crystal, space group, case, method, remark, magnetic moment [μB per atom]
MnCd3O4, "Pmmm, No. 47", -, r²SCAN, -, 0.00
CaCo2AlSi2, "Pmm2, No. 25", -, r²SCAN, -, 0.00
Ba3V2O3S4, "P63, No. 173", -, r²SCAN, -, 0.17
InAl2Cl8, C2/m, -, r²SCAN+rVV10, -, 0.00
RhCu3, C2/m, -, r²SCAN, -, 0.00
Ce3Ni13B2, "P6/mmm, No. 191", -, r²SCAN, -, 0.01
Cr2NiAg, "P4/mmm, No. 123", -, DFT-LDA, -, 0.00
Pb7CuZr8O24, "P1, No. 1", -, B3LYP, the magnetic order is undecided, 0.03
Nb2Cr4Si3C3, "C2/c, No. 15", -, r²SCAN, -, 0.00
CrMo2Se4S2, Pc, -, r²SCAN+rVV10, -, 0.00
monoclinic double perovskite Sr2CrSbO6, "C2/m, No. 12", moments aligned in the same direction, PBEsol+U, -, 0.30
IrN2O7, P1, -, r²SCAN+rVV10, the magnetic order is undecided, 0.01
strontium, "R-3m, No. 166", -, r²SCAN, -, 0.08
Ti4In, "Immm, No. 71", -, r²SCAN, -, 0.00
Rb2NiOsO6, "P-3m1, No. 164", -, r²SCAN+U, -, 0.00
pyrochlore bismuth tin oxide, "Fd-3m, No. 227", -, r²SCAN, -, 0.00